LDA predicts that MgHgTeSe (space group Cm) has a cell volume V (16 atoms) of 465.0 Å³ and a volume per atom of 29.06 Å³.
PET-OMat-S+D3(BJ) (machine-learned potential) gives vacancy-ordered double perovskite rubidium hexabromostannate a unit cell volume (Z = 4) of 1227 Å³ and a volume per atom of 34.08 Å³.
GGA-PBEsol predicts that RhPb2 (space group I4/mcm) has a cell volume V of 259.5 Å³, a number of formula units Z of 4 and a volume per atom of 21.63 Å³.
PET-OMAD-S (machine-learned potential) predicts that beta-LiAsSe2 has a volume of the unit cell (Z = 4) of 334.5 Å³.
HSE06+D3 gives PtVSbS6 (space group P-1) a cell volume V of 690.8 Å³, a number of atoms in the cell of 36 and a volume per atom of 19.19 Å³.
r²SCAN predicts that tiemannite (mercuric selenide) has a unit-cell volume of 237.5 Å³ and a number of atoms in the cell of 8.
r²SCAN predicts that Zn2HfO4 (space group P4322) has a unit cell volume (Z = 4) of 327.9 Å³.
GGA-PBEsol predicts that Ba2SH2 (space group I4/mmm) has a unit cell volume of 217.6 Å³, a number of formula units Z of 2 and a volume per atom of 21.76 Å³.
GGA-PBEsol predicts that InGaAs2O8 (space group P-1) has a unit-cell volume (12 atoms) of 122.8 Å³.
r2SCAN+U+rVV10 predicts that Rb6V3Br14 (space group P3) has a unit cell volume (Z = 1) of 808.4 Å³.
r2SCAN+U gives Pu2OCl3 (space group C2/m) a volume of the unit cell of 585.1 Å³, a number of formula units Z of 4 and a volume per atom of 24.38 Å³.
HSE predicts that Al2In2PAsSb2 (space group Amm2) has a unit-cell volume of 446.1 Å³, a number of formula units Z of 2 and a volume per atom of 27.88 Å³.
GGA-PBE predicts that Sc3In (space group Pm-3m) has a unit cell volume (4 atoms) of 92.51 Å³.
HSEsol gives In6P3As2Sb (space group Pmm2) a unit cell volume of 326.9 Å³ and a number of formula units Z of 1.
r2SCAN-L gives Ag2GeTe2S (space group Cmc21) a conventional cell volume (24 atoms) of 679.5 Å³.
HSE gives Zr4Ge2CN (space group P-3m1) a unit-cell volume (Z = 1) of 127.9 Å³.
r²SCAN predicts that Cs3SO4Br (space group P-43m) has a unit cell volume of 277.9 Å³ and a number of atoms in the cell of 9.
GGA-PBEsol predicts that Ca2RuSi2 (space group C2/m) has a conventional cell volume of 402.6 Å³, a number of atoms in the cell of 20 and a volume per atom of 20.13 Å³.
r2SCAN+rVV10 predicts that iridium ditelluride (IrTe2) (space group P-3m1) has a unit-cell volume (Z = 1) of 73.05 Å³ and a volume per atom of 24.35 Å³.
GGA-PBE predicts that Si2N2ICl (space group Pc) has a cell volume of 263.5 Å³, a number of formula units Z of 2 and a volume per atom of 21.96 Å³.
PET-OMat-S (machine-learned potential) gives Ag2CuTi (space group P3m1) a unit cell volume (Z = 1) of 64.80 Å³ and a volume per atom of 16.20 Å³.
r²SCAN gives Cd4P6ICl (space group C2) a unit cell volume of 564.2 Å³ and a number of formula units Z of 2.
r²SCAN predicts that niobium monosulfide (NbS) (space group Pnma) has a volume of the unit cell of 128.3 Å³ and a number of formula units Z of 4.
GGA-PBEsol predicts that LiAlSn2O6 (space group R3) has a unit cell volume (hexagonal axes) of 318.3 Å³, a number of atoms in the cell of 30 and a volume per atom of 10.61 Å³.